Simulation summary

compound & symmetry & theory & result \\
\hline
Ba2MgP2 & Cmc21 & PBEsol & cell volume V 591.3 Å³; number of atoms in the cell 20 \\
BaCIr2 & P4/mmm & r2SCAN & volume of the conventional unit cell 83.36 Å³; number of atoms in the cell 4 \\